| Crystal | Symmetry | System | experiment | Theory | Isotropically averaged lattice contribution to the thermal conductivity at 300 K (vdW-corrected r2SCAN) [W/mK] | 300 K lattice thermal conductivity (LTC) in the lowest-κ direction from r2SCAN Boltzmann transport calculations [W/mK] | Lattice thermal conductivity anisotropy ratio κ_max/κ_min at 300 K (BTE, r2SCAN) | Average frequency-normalised phonon linewidth at 300 K (Boltzmann transport, r2SCAN) [%] | Coherence fraction κC/(κP + κC) at 300 K from r2SCAN BTE calculations [%] |
|---|---|---|---|---|---|---|---|---|---|
| wurtzite AlSb | P63mc | temperature: 300 | AlSb (zincblende, F-43m): thermal conductivity 56 W/(m K) (polycrystal, 300 K, large grain) | Boltzmann equation in r2SCAN+rVV10 | 45.3 | 43.93 | 1.05 | 0.20 | 0.04 |
| ordered CdTe₀.₂₅Se₀.₇₅ | P4̄3m, cubic | temperature: 300 | - | Boltzmann equation in r2SCAN+rVV10 | 3.8 | 3.85 | 1.00 | 2.86 | 3.46 |